| Formula | Symmetry | Functional | Calculated least direct gap [eV] |
|---|---|---|---|
| GaMnCuS3 | Cm, no. 8 | HSE06 | 2.07 |